Computed values

InI (Pm-3m) / r2SCAN+rVV10 / conventional cell volume (2 atoms) 72.04 Å³
CsCl-type CsI (Pm$\bar{3}$m) / LDA / conventional cell volume 84.87 Å³ / number of atoms in the cell 2 / volume per atom 42.43 Å³
ScCl$_3$ (R$\bar{3}$) / r2SCAN / conventional cell volume (hexagonal axes, 24 atoms) 661.9 Å³
NiAgCu$_6$ (Pmm2) / MACE-MPA-0 (machine-learned potential) / conventional cell volume (8 atoms) 101.6 Å³
MnPt$_6$Zn (P4/mmm) / SevenNet-0 (machine-learned potential) / conventional cell volume 122.4 Å³ / number of atoms in the cell 8
Mg2HgZn3O6 (P3m1) / HSE06 / conventional cell volume (Z = 1) 151.9 Å³
CsCaBr$_3$ (P6$_3$/mmc) / PET-OMAD-S+D3(BJ) (machine-learned potential) / conventional cell volume (10 atoms) 334.6 Å³
Ga$_5$N$_3$As$_2$ (R3m) / PBEsol / conventional cell volume (hexagonal axes, 30 atoms) 462.5 Å³ / volume per atom 15.42 Å³
CsKAgInBr6 (F-43m) / PBEsol / conventional cell volume 1285 Å³ / number of atoms in the cell 40
Rh$_{21}$B$_6$Sn$_2$ (Fm$\bar{3}$m) / r2SCAN / conventional cell volume 1466 Å³ / number of atoms in the cell 116 / volume per atom 12.64 Å³
In3Al2N4As (Imm2) / PET-OMat-S (machine-learned potential) / conventional cell volume (20 atoms) 316.0 Å³ / volume per atom 15.80 Å³
U$_3$Pt$_3$Sb$_4$ (I$\bar{4}$3d) / r2SCAN / conventional cell volume 936.0 Å³ / number of formula units Z 4
LaZnSi$_2$ (P2$_1$/m) / BEEF-vdW / conventional cell volume 161.6 Å³ / number of formula units Z 2 / volume per atom 20.20 Å³
Zn$_2$NI (P3m1) / PBE+rVV10L / conventional cell volume 80.68 Å³ / number of formula units Z 1
LaY4Se5 (R-3m) / r2SCAN+D3(BJ) / conventional cell volume (hexagonal axes, Z = 3) 730.8 Å³ / volume per atom 24.36 Å³
Na$_2$SnSe$_2$ (P$\bar{3}$m1) / HSE06 / conventional cell volume 133.4 Å³ / number of formula units Z 1
LaPdAs (Cmcm) / optPBE-vdW / conventional cell volume (12 atoms) 274.9 Å³
YScAl$_2$N$_4$ (Pmm2) / PET-OMAD-S (machine-learned potential) / conventional cell volume 85.10 Å³ / number of atoms in the cell 8 / volume per atom 10.64 Å³
PbSn$_3$SeS$_3$ (Cm) / rev-vdW-DF2 / conventional cell volume 813.6 Å³ / number of formula units Z 4
LiBiHf$_2$O$_6$ (Fm$\bar{3}$m) / r2SCAN / conventional cell volume (40 atoms) 537.3 Å³
TiCo (Cmcm) / PBEsol / conventional cell volume 204.9 Å³ / number of atoms in the cell 16
GeSiO$_4$ (C2) / MACE-MPA-0 (machine-learned potential) / conventional cell volume 395.9 Å³ / number of formula units Z 4 / volume per atom 16.49 Å³
MnAl$_6$Pb$_2$ (P$\bar{6}$2m) / r2SCAN / conventional cell volume (Z = 1) 178.1 Å³ / volume per atom 19.79 Å³
LiPO3 (P64) / r2SCAN+rVV10 / conventional cell volume (30 atoms) 554.7 Å³